Task: estimate the r2SCAN+rVV10 result for Na3TlCl6 (C2).
Answer: EFG Vzz (Tl) -4.26 ×10²¹ V/m² and thallium electric field gradient (EFG) asymmetry parameter 0.28

Task: estimate the DFT (r2SCAN) result for CoS (P6₃/m).
Answer: EFG Vzz (Co) -3.42 ×10²¹ V/m², cobalt electric field gradient (EFG) asymmetry parameter 0.19, magnitude of the Co quadrupole coupling constant 34.8 MHz, maximum cobalt nuclear quadrupole resonance (NQR) frequency 7.42 MHz, EFG Vzz (S) -4.11 ×10²¹ V/m² and sulfur electric field gradient (EFG) asymmetry parameter 0.42

Q: What does DFT (r2SCAN) give for stannite-type CuZn₂GaSe₄?
A: The EFG Vzz (Cu) is 1.08 ×10²¹ V/m², the copper electric field gradient (EFG) asymmetry parameter is 0.00, the magnitude of the Cu quadrupole coupling constant is 5.75 MHz, the maximum copper nuclear quadrupole resonance (NQR) frequency is 2.88 MHz, the EFG Vzz (Zn) is -0.141 ×10²¹ V/m² and the zinc electric field gradient (EFG) asymmetry parameter is 0.00.

Task: estimate the r2SCAN+rVV10 result for LiOH (P4/nmm).
Answer: EFG Vzz (Li) 0.086 ×10²¹ V/m², lithium electric field gradient (EFG) asymmetry parameter 0.00, magnitude of the Li quadrupole coupling constant 0.083 MHz, maximum lithium nuclear quadrupole resonance (NQR) frequency 0.042 MHz, EFG Vzz (O) 13.7 ×10²¹ V/m² and oxygen electric field gradient (EFG) asymmetry parameter 0.00

Q: What does r2SCAN+rVV10 give for TaSe₂S (Cmcm)?
A: The EFG Vzz (Ta) is 13.3 ×10²¹ V/m², the tantalum electric field gradient (EFG) asymmetry parameter is 0.02, the magnitude of the Ta quadrupole coupling constant is 1021 MHz, the maximum tantalum nuclear quadrupole resonance (NQR) frequency is 219 MHz, the EFG Vzz (Se) is 14.1 ×10²¹ V/m² and the selenium electric field gradient (EFG) asymmetry parameter is 0.94.

Q: What does DFT (r2SCAN) give for TiCrPd14 (P4/mmm)?
A: The EFG Vzz (Ti) is -1.17 ×10²¹ V/m², the titanium electric field gradient (EFG) asymmetry parameter is 0.00, the magnitude of the Ti quadrupole coupling constant is 7.00 MHz, the maximum titanium nuclear quadrupole resonance (NQR) frequency is 1.50 MHz, the EFG Vzz (Cr) is 1.40 ×10²¹ V/m² and the chromium electric field gradient (EFG) asymmetry parameter is 0.00.

Q: What does DFT (r2SCAN) give for Na₂SrCeF₈ (I4̄m2)?
A: The EFG Vzz (F) is 3.70 ×10²¹ V/m² and the fluorine electric field gradient (EFG) asymmetry parameter is 0.11.

Q: What does DFT (r2SCAN) give for ZrCr₂Al₄ (I4/mmm)?
A: The EFG Vzz (Zr) is 1.71 ×10²¹ V/m², the zirconium electric field gradient (EFG) asymmetry parameter is 0.00, the magnitude of the Zr quadrupole coupling constant is 7.29 MHz, the maximum zirconium nuclear quadrupole resonance (NQR) frequency is 2.19 MHz, the EFG Vzz (Cr) is -3.01 ×10²¹ V/m² and the chromium electric field gradient (EFG) asymmetry parameter is 0.00.

Q: What does DFT (r2SCAN) give for RbKCuF6 (P312)?
A: The EFG Vzz (Rb) is -1.69 ×10²¹ V/m², the rubidium electric field gradient (EFG) asymmetry parameter is 0.52, the magnitude of the Rb quadrupole coupling constant is 5.46 MHz, the maximum rubidium nuclear quadrupole resonance (NQR) frequency is 2.85 MHz, the EFG Vzz (K) is 3.44 ×10²¹ V/m² and the potassium electric field gradient (EFG) asymmetry parameter is 0.20.

Q: What does DFT (r2SCAN) give for Rb₃ScCr₂S₆ (C2/m)?
A: The EFG Vzz (Sc) is 1.47 ×10²¹ V/m², the scandium electric field gradient (EFG) asymmetry parameter is 0.10, the magnitude of the Sc quadrupole coupling constant is 7.83 MHz, the maximum scandium nuclear quadrupole resonance (NQR) frequency is 1.68 MHz, the EFG Vzz (Cr) is 0.21 ×10²¹ V/m² and the chromium electric field gradient (EFG) asymmetry parameter is 0.30.

Task: estimate the DFT (r2SCAN) result for FePdPtAu (P4mm).
Answer: EFG Vzz (Fe) -0.42 ×10²¹ V/m², iron electric field gradient (EFG) asymmetry parameter 0.00, EFG Vzz (Pd) 0.43 ×10²¹ V/m², palladium electric field gradient (EFG) asymmetry parameter 0.00, magnitude of the Pd quadrupole coupling constant 6.84 MHz and maximum palladium nuclear quadrupole resonance (NQR) frequency 2.05 MHz

Q: What does DFT (r2SCAN) give for CrFeGe₂ (P2₁)?
A: The EFG Vzz (Cr) is 1.22 ×10²¹ V/m², the chromium electric field gradient (EFG) asymmetry parameter is 0.53, the magnitude of the Cr quadrupole coupling constant is 4.44 MHz, the maximum chromium nuclear quadrupole resonance (NQR) frequency is 2.32 MHz, the EFG Vzz (Fe) is -2.45 ×10²¹ V/m² and the iron electric field gradient (EFG) asymmetry parameter is 0.83.

Q: What does DFT (r2SCAN) give for WCrIr₆ (P4/mmm)?
A: The EFG Vzz (W) is -1.61 ×10²¹ V/m², the tungsten electric field gradient (EFG) asymmetry parameter is 0.00 and the chromium electric field gradient (EFG) asymmetry parameter is 0.00.

Q: What does r2SCAN+U give for NiPtO₂ (R3̄m)?
A: The EFG Vzz (Ni) is 1.17 ×10²¹ V/m², the nickel electric field gradient (EFG) asymmetry parameter is 0.00, the magnitude of the Ni quadrupole coupling constant is 4.57 MHz, the maximum nickel nuclear quadrupole resonance (NQR) frequency is 2.29 MHz, the EFG Vzz (O) is 5.19 ×10²¹ V/m² and the oxygen electric field gradient (EFG) asymmetry parameter is 0.00.

Task: estimate the r2SCAN+rVV10 result for C₁₄H₁₂Co₃N₂O₁₂ (P1̄).
Answer: EFG Vzz (N) -6.93 ×10²¹ V/m², nitrogen electric field gradient (EFG) asymmetry parameter 0.17, magnitude of the N quadrupole coupling constant 3.42 MHz and maximum nitrogen nuclear quadrupole resonance (NQR) frequency 2.72 MHz

Task: estimate the DFT (r2SCAN) result for Y₅GeSi₂ (I4/mcm).
Answer: EFG Vzz (Ge) 1.87 ×10²¹ V/m², germanium electric field gradient (EFG) asymmetry parameter 0.00, magnitude of the Ge quadrupole coupling constant 8.86 MHz, maximum germanium nuclear quadrupole resonance (NQR) frequency 1.48 MHz, EFG Vzz (Si) 2.98 ×10²¹ V/m² and silicon electric field gradient (EFG) asymmetry parameter 0.48

Task: estimate the DFT (r2SCAN) result for CaLa2Ir2 (P4/mbm).
Answer: EFG Vzz (Ca) 3.14 ×10²¹ V/m², calcium electric field gradient (EFG) asymmetry parameter 0.00, magnitude of the Ca quadrupole coupling constant 3.10 MHz, maximum calcium nuclear quadrupole resonance (NQR) frequency 0.664 MHz, EFG Vzz (La) 7.13 ×10²¹ V/m² and lanthanum electric field gradient (EFG) asymmetry parameter 0.70

Q: What does r2SCAN+U give for CoMnCr₂O₆ (R3)?
A: The EFG Vzz (Co) is 10.6 ×10²¹ V/m², the cobalt electric field gradient (EFG) asymmetry parameter is 0.00, the magnitude of the Co quadrupole coupling constant is 108 MHz, the maximum cobalt nuclear quadrupole resonance (NQR) frequency is 23.1 MHz, the EFG Vzz (Mn) is 0.66 ×10²¹ V/m² and the manganese electric field gradient (EFG) asymmetry parameter is 0.00.

Task: estimate the DFT (r2SCAN) result for ScHf₂NiIr₂Al₃ (Amm2).
Answer: EFG Vzz (Ni) 3.78 ×10²¹ V/m², nickel electric field gradient (EFG) asymmetry parameter 0.12, magnitude of the Ni quadrupole coupling constant 14.8 MHz and maximum nickel nuclear quadrupole resonance (NQR) frequency 7.43 MHz

Task: estimate the DFT (r2SCAN) result for YSc2Zn6 (P6/mmm).
Answer: EFG Vzz (Zn) 7.58 ×10²¹ V/m², zinc electric field gradient (EFG) asymmetry parameter 0.19, magnitude of the Zn quadrupole coupling constant 22.4 MHz and maximum zinc nuclear quadrupole resonance (NQR) frequency 6.66 MHz

Task: estimate the DFT (r2SCAN) result for TaNiRuPt (Pmmm).
Answer: EFG Vzz (Ta) -4.36 ×10²¹ V/m², magnitude of the Ta quadrupole coupling constant 334 MHz, maximum tantalum nuclear quadrupole resonance (NQR) frequency 70.7 MHz, EFG Vzz (Ni) 2.35 ×10²¹ V/m² and nickel electric field gradient (EFG) asymmetry parameter 0.85

Q: What does DFT (r2SCAN) give for Hf6WSb2 (P-62m)?
A: The EFG Vzz (W) is 17.1 ×10²¹ V/m², the tungsten electric field gradient (EFG) asymmetry parameter is 0.00, the EFG Vzz (Sb) is -0.96 ×10²¹ V/m², the antimony electric field gradient (EFG) asymmetry parameter is 0.00, the magnitude of the Sb quadrupole coupling constant is 12.6 MHz and the maximum antimony nuclear quadrupole resonance (NQR) frequency is 3.79 MHz.

Task: estimate the DFT (r2SCAN) result for cubic Pb₂MgTeO₆.
Answer: EFG Vzz (Pb) 0.00 ×10²¹ V/m², EFG Vzz (Mg) 0.00 ×10²¹ V/m², EFG Vzz (Te) 0.00 ×10²¹ V/m², EFG Vzz (O) 9.58 ×10²¹ V/m², oxygen electric field gradient (EFG) asymmetry parameter 0.00 and magnitude of the O quadrupole coupling constant 5.93 MHz

Task: estimate the DFT (r2SCAN) result for HfTi₂PdN (P4/mmm).
Answer: EFG Vzz (Hf) -25.6 ×10²¹ V/m², hafnium electric field gradient (EFG) asymmetry parameter 0.00, magnitude of the Hf quadrupole coupling constant 2090 MHz, maximum hafnium nuclear quadrupole resonance (NQR) frequency 448 MHz, EFG Vzz (Ti) -8.73 ×10²¹ V/m² and titanium electric field gradient (EFG) asymmetry parameter 0.06